Calculated properties

| Compound | Space group | System | Theory | Work function Φ [eV] |
|---|---|---|---|---|
| AgRuTe4 | P2/m | (10-2) surface | DFT (r2SCAN) | 5.26 |